- monoclinic indium gallium zinc oxide (InGaZnO₄) [P2/m, #10], oxygen-site fluorine complexed with oxygen-site nitrogen, ordered mixed crystal: PBE0 E_bind for F_O⁺ + N_O⁰ -> (F_O–N_O)⁺ (positive = bound) 0.04 eV, E_bind for F_O⁺ + N_O⁻ -> (F_O–N_O)⁰ (positive = bound) 0.62 eV
- zinc monoxide (ZnO), oxygen-site chlorine complexed with oxygen-site sulfur: HSE E_bind for Fermi level in the middle of the gap (positive = bound) -0.04 eV, E_bind for Fermi level at the conduction band minimum (positive = bound) -0.04 eV, E_bind for neutral pair from neutral constituents (positive = bound) -0.04 eV
- baddeleyite (zirconium(IV) oxide), zirconium-site niobium complexed with zirconium-site silicon: r²SCAN E_bind for Nb_Zr⁺ + Si_Zr⁺ -> (Nb_Zr–Si_Zr)²⁺ (positive = bound) 0.20 eV, E_bind for Nb_Zr⁺ + Si_Zr⁰ -> (Nb_Zr–Si_Zr)⁺ (positive = bound) 0.36 eV, E_bind for Nb_Zr⁰ + Si_Zr⁰ -> (Nb_Zr–Si_Zr)⁰ (positive = bound) 0.11 eV, E_bind for Nb_Zr⁻ + Si_Zr⁰ -> (Nb_Zr–Si_Zr)⁻ (positive = bound) 0.09 eV
- gallium mononitride (GaN), nitrogen-site carbon complexed with nitrogen-site fluorine: r²SCAN E_bind for C_N⁰ + F_N²⁺ -> (C_N–F_N)²⁺ (positive = bound) 0.32 eV, E_bind for C_N⁻ + F_N²⁺ -> (C_N–F_N)⁺ (positive = bound) 1.02 eV, E_bind for C_N⁻ + F_N⁰ -> (C_N–F_N)⁻ (positive = bound) 0.32 eV